crystal & space group & case & method & remark & result \\
\hline
silicon(111) contacted by pentaniobium trisilicide, with interfacial B & - & - & r2SCAN with HSE06 band edges & this method failed its lab check & n-type barrier height 0.32 eV; p-type barrier height 0.80 eV \\
ordered Ga$_{0.5}$Al$_{1.5}$NP & Cm & (010) slab, 3.5 Å thin film & DFT-LDA & - & calculated min. direct gap 2.510 eV \\